DFT results

Mn4NbP2 (P42/mnm, tetragonal) by r2SCAN meta-GGA -> Re(ε) at 633 nm 2.0, imaginary part of the dielectric function at 633 nm 22
Y4PtTeS2 (P2/m) by r2SCAN meta-GGA -> Re(ε) at 633 nm 1.5, imaginary part of the dielectric function at 633 nm 5.9